wurtzite ZnTe (space group P63mc) / r2SCAN meta-GGA / unit cell volume: 114.5 Å³ / number of atoms in the cell: 4 / volume per atom: 28.62 Å³
Na2Fe2Ge2N (space group No. 12) / r2SCAN meta-GGA / unit cell volume (Z = 2): 230.7 Å³
Ag4HgSi2S7 (space group Cc) / r2SCAN meta-GGA / unit cell volume: 1221 Å³ / number of formula units Z: 4
SnC5 (space group No. 156) / r2SCAN meta-GGA / unit cell volume: 52.04 Å³ / number of formula units Z: 1 / volume per atom: 8.673 Å³
Pd3AuS4 (space group No. 65) / r2SCAN meta-GGA / unit cell volume (16 atoms): 313.4 Å³ / volume per atom: 19.59 Å³
Sr3O2I2 (space group No. 12) / r²SCAN+rVV10 / unit cell volume: 390.6 Å³ / number of formula units Z: 2 / volume per atom: 27.90 Å³
Ni12Ga6Si (space group R-3) / r2SCAN meta-GGA / unit cell volume (hexagonal axes): 648.7 Å³ / number of atoms in the cell: 57
InHI (space group Immm) / r2SCAN meta-GGA (remark: doubtful: it relaxed to a cell whose proportions differ from the given one's by over 8%) / unit cell volume: 406.2 Å³ / number of atoms in the cell: 12
GaBNAs (space group P-6m2) / PET-OMAD-S+D3(BJ) (machine-learned potential) / unit cell volume (Z = 1): 61.26 Å³
HfSi6C3Ge4 (space group Cm) / GGA-PBEsol / unit cell volume (28 atoms): 420.3 Å³
GaGeSb (space group No. 166) / HSE06 hybrid DFT / unit cell volume (hexagonal axes): 486.7 Å³ / number of formula units Z: 6
HfTa3C4 (space group No. 221) / GGA-PBEsol / unit cell volume: 89.59 Å³ / number of formula units Z: 1
AgScS2 (space group No. 156) / r²SCAN-L / unit cell volume (4 atoms): 83.61 Å³ / volume per atom: 20.90 Å³
Ca2Cu2P2H (space group No. 187) / r2SCAN meta-GGA / unit cell volume (Z = 1): 111.6 Å³
Cs2NbOF5 (space group No. 107) / r2SCAN meta-GGA / unit cell volume (Z = 2): 389.5 Å³
Ta3VCr8 (space group No. 156) / r2SCAN meta-GGA / unit cell volume: 160.3 Å³ / number of formula units Z: 1
CaScCu2Si2 (space group P-3m1) / r2SCAN meta-GGA / unit cell volume: 105.6 Å³ / number of formula units Z: 1 / volume per atom: 17.60 Å³
zavaritskite (BiOF) / r²SCAN+rVV10 / unit cell volume: 85.74 Å³ / number of atoms in the cell: 6
CuAu-type In0.5Ga0.5P / GGA-PBEsol / unit cell volume (4 atoms): 90.51 Å³
BeZnO2 (space group No. 156) / MACE-MPA-0 (machine-learned potential) / unit cell volume (Z = 1): 38.48 Å³
Cs2ReOCl5 (space group No. 107) / r²SCAN+rVV10 / unit cell volume: 511.9 Å³ / number of atoms in the cell: 18
SnCl3Br (space group No. 31) / r²SCAN+D3(BJ) / unit cell volume: 329.0 Å³ / number of formula units Z: 2
Sc16SnSi15O56 (space group No. 167) / r2SCAN meta-GGA / unit cell volume (hexagonal axes): 4916 Å³ / number of formula units Z: 6
Cu2CdSiS4 (space group P-1) / r²SCAN+rVV10 / unit cell volume (16 atoms): 317.1 Å³ / volume per atom: 19.82 Å³
KLiTe (space group F-43m) / r²SCAN+rVV10 / unit cell volume (12 atoms): 346.3 Å³
In4BP3Sb2 (space group Cm) / GGA-PBEsol / unit cell volume: 499.2 Å³ / number of atoms in the cell: 20
TiCuZnIn (space group No. 47) / r2SCAN meta-GGA / unit cell volume (Z = 1): 63.61 Å³ / volume per atom: 15.90 Å³
CdInGaSnAs4 (space group No. 82) / r2SCAN meta-GGA / unit cell volume (Z = 2): 429.9 Å³
CsCl-type RuSi / GGA-PBEsol / unit cell volume: 24.63 Å³ / number of formula units Z: 1
BaSrTi2O6 (space group No. 8) / MACE-MPA-0+D3(BJ) (machine-learned potential) / unit cell volume (20 atoms): 251.2 Å³ / volume per atom: 12.56 Å³
NbPt (space group Pmma) / TM / unit cell volume: 64.05 Å³ / number of formula units Z: 2
Hf2Nb2In (space group No. 139) / HSE06 hybrid DFT / unit cell volume: 203.3 Å³ / number of formula units Z: 2